Rb2DyCuSe3 [R-3m] / DFT (r2SCAN) (remark: 4f moments left out) / net moment per formula unit: 0.00 μB
Ge2TeSe [P21/m] / DFT (r2SCAN) / net moment per formula unit: 0.00 μB
Fe2Mo [P63/mmc] / DFT-PBEsol (remark: doubtful) / net moment per formula unit: 1.15 μB
Cu2SeO6 [P-1] / r²SCAN+U / net moment per formula unit: 0.00 μB